According to r2SCAN meta-GGA, GeIrTi in P$\bar{6}$m2 has a size of the spin moment per titanium atom with spin-orbit interaction included of 0.42 μB.

According to r2SCAN meta-GGA, Ba$_4$O$_{10}$Sn$_3$ in I4/mmm has a volume of 15.1 A^3/atom.

At the HSE06 hybrid DFT level, CrPm$_6$S$_{14}$Si$_2$ in P1 (remark: 4f levels left out) shows a calculated band gap E$_g$ of 1.55 eV.

At the r2SCAN+rVV10 level, HfK$_2$S$_2$Se in Cmcm shows a conduction-band effective mass along c of 0.27 mₑ, an electron mass parallel to the a-axis of 1.6 mₑ and an electron effective mass along the b axis of 5.2 mₑ.

According to DFT-LDA, Al$_5$InP$_6$ in P3m1 (remark: doubtful: it includes the strain energy of another functional's geometry) has a formation energy from the elements of -0.54 eV per atom.

At the r2SCAN meta-GGA level, Mn$_3$S$_8$Ta$_2$ in Pbam shows a Mn 3d orbital occupancy per atom of 5.4, an occupied Mn 3d band centre relative to E$_F$ of -2.89 eV, a Ta 5d orbital occupancy per atom of 3.9, a S 3p orbital occupancy per atom of 4.5 and an occupied S 3p band centre relative to E$_F$ of -3.37 eV.

According to r2SCAN+U, F$_6$NpRb$_2$ in P$\bar{3}$1m has a saturation magnetization of 0.18 T.

Experimentally, SiC (phase not stated) has a mean surface energy of 2.8 J/m² (ceramic). At the r2SCAN+rVV10 level, the (10-11) surface of 8H-SiC in P63mc (remark: may be polar) shows a surface formation energy of 3.94 J/m^2.

At the r2SCAN+rVV10 with HSE06 band edges level, a N vacancy defect in C$_{11}$H$_{13}$ClN$_2$O$_2$ in P2$_1$ (Wyckoff 2a, (x, y, z) = (0.15, 0.18, 0.61), μ$_i$ fixed by the compound's decomposition products) (remark: further charges may be stable) shows an E$_{form}$ at the VBM (q = 0) of 2.67 eV and an E$_{form}$ at the VBM (q = -1) of 5.76 eV.

At the r2SCAN meta-GGA level, AgO$_2$Sr in P4/mmm shows a mean Bader effective charge Q$_B$ of Ag of 0.80 e, a mean Bader effective charge Q$_B$ of Sr of 1.60 e and a mean Bader effective charge Q$_B$ of O of -1.20 e.

According to r2SCAN+U, Li$_6$Np$_2$O$_7$ in P$\bar{1}$ has a net magnetic moment μ of 0.00 μB per atom.

At the r2SCAN+rVV10 with HSE06 band edges level, Ni$_3$Se$_2$(01$\bar{1}$2) (R32) deposited on ZrO$_2$(001) (P4$_2$/nmc), fit 4 (remark: this method failed a lab check: a barrier's change between two metals on one substrate) shows an n-SBH of 1.67 eV and a p-SBH of 4.02 eV.

According to HSE06 hybrid DFT, H$_6$Mg$_2$Sr in P$\bar{3}$1m (-1.5% biaxial strain parallel to (11$\bar{2}$0)) has a softest optical mode frequency at q = 0 (negative if unstable) of 99.63 cm^-1.

At the r2SCAN meta-GGA level, BiSnTi$_4$ in C2/m shows a volume of 18.8 A^3/atom.

At the r2SCAN meta-GGA level, Co$_3$Y$_2$ in Cmce shows a maximum integrated spin magnetization within an atomic sphere of 1.81 μB and an altermagnetic stabilisation energy, min E$_{other}$ − min E$_{AM}$ of -191 meV per magnetic atom.

At the r2SCAN meta-GGA level, α-SV$_3$ shows a hyperbolic window width of 0.00 eV and an absorptive part ε$_2$ of the interband dielectric function averaged from 800 to 2500 nm of 62.

At the r2SCAN with HSE06 band edges level, a Li-on-Mg substitution in BiMgO$_5$V in P2$_1$/c shows a no. of unpaired electrons for defect charge +1 of 0.00, a no. of unpaired electrons for defect charge 0 of 1 and a no. of unpaired electrons for defect charge -1 of 0.00.

According to r2SCAN meta-GGA, the AsBeNa(10$\bar{1}$0) surface in P6$_3$/mmc (terminated by half a layer of Na over BeAs) has an energy of occupied surface states above the valence band maximum of 0.15 eV and a direction-averaged surface stress (tensile positive) of -0.2 N/m.

According to r2SCAN meta-GGA, NiInHfS3 in P-1 has a total DOS at the Fermi energy calculated with SOC of 0.19 per eV per atom.

At the r2SCAN+rVV10 level, C$_{26}$H$_{24}$Cl$_2$N$_8$NiO$_{10}$S$_2$ in P$\bar{1}$ shows a mean Bader effective charge Q$_B$ of Cl of 3.29 e.

According to r2SCAN meta-GGA, Rh$_4$Sn$_3$Te in Pm has a Rh 4d partial density of states at the Fermi level per eV per Rh atom of 0.23, a Sn 5s partial density of states at the Fermi level per eV per Sn atom of 0.025, a Sn 5p partial density of states at the Fermi level per eV per Sn atom of 0.14, a Te 5s partial density of states at the Fermi level per eV per Te atom of 0.035 and a Te 5p partial density of states at the Fermi level per eV per Te atom of 0.21.

According to r2SCAN meta-GGA, copper cobalt sulfide in Fd$\bar{3}$m (wavelength: 248, thickness: 10) has a ΔR between polarizations at 248 nm of 0 points.

At the r2SCAN meta-GGA level, Sn$_3$SrTi in P6$_3$/mmc shows a formation energy from the elements of -0.45 eV per atom.

According to r2SCAN meta-GGA, CaMg$_4$Y$_3$ in P4/mmm has a hyperbolic window width of 0.00 eV and an absorptive part ε$_2$ of the interband dielectric function averaged from 800 to 2500 nm of 24.

At the r2SCAN+rVV10 level, CsPaPdTe$_3$ in P2$_1$/m shows a formation energy from the elements of -1.02 eV per atom.

At the r2SCAN+rVV10 level, Nb$_2$GaC(0001) (P6$_3$/mmc)/AuSn(10$\bar{1}$0) (P6$_3$/mmc) shows a work of interfacial separation of 3.18 J/m^2, a shortest interatomic distance across the interface of 2.83 Å and a ΔΦ (film relative to the substrate) of 0.331 eV.

In experiments on PbUSiO6·H2O (P21/c), the density is 6.46 g/cm³ (kasolite). According to r2SCAN meta-GGA, kasolite (PbUSiO$_6$·H$_2$O) has a ΔE$_{hull}$ of 0.0 meV atom⁻¹, an atomisation energy per atom of 5.48 eV per atom, a crystallographic density D$_x$ of 6.47 g cm⁻³ and a SOC-corrected formation energy of -2.339 eV per atom.

According to HSE06 hybrid DFT, MnSe$_8$Ti$_4$ in R$\bar{3}$m has a calculated minimum direct energy gap of 0.29 eV.

According to DFT-LDA, AlBiGaP in P$\bar{4}$m2 has a calculated band gap E$_g$ of 0.00 eV.

At the DFT (PBEsol) level, the AgSrTe$_3$V(010) surface in P2$_1$/m (4.2 Å thin film) shows a surface formation energy of 0.41 J/m^2.

At the r2SCAN+rVV10 level, Pnma SrIn2O4(001) on F-43m BP(100) shows a shortest interatomic distance across the interface of 1.48 Å and an interfacial dipole of -1.89 eV.

At the r2SCAN+rVV10 level, Rb4Ce3USe8 in R-3m shows a mean Bader basin volume V$_{Bader}$ of Rb of 28.9 Å³, a mean Bader basin volume V$_{Bader}$ of Ce of 21.7 Å³, a mean Bader basin volume V$_{Bader}$ of U of 23.1 Å³ and a mean Bader basin volume V$_{Bader}$ of Se of 40.0 Å³.